First-principles data

Within DFT-HSE06, the V-Ta-Al compound VTaAl6 (No. 123) (remark: doubtful: the average over energy may be far from the value at the Fermi level itself, and can even change the other way) is found to have a density of states within about 0.2 eV of the Fermi level of 0.086 states/eV per atom.
Within DFT-PBEsol, indium incorporated on the niobium sublattice in Nb-Rh compound NbRh (No. 123) (x_In = 6.25%) is found to have a density of states within about 0.4 eV of the Fermi level of 0.815 states/eV per atom.
clinopyroxene CaMnSi2O6 was studied in r2SCAN+U, where its net magnetic moment equals 0.0 μB/atom.
Within DFT-r2SCAN, the lanthanum nickel silicide La2NiSi (No. 160) is found to have a mean interband ε2 from 800 to 2500 nm of 26.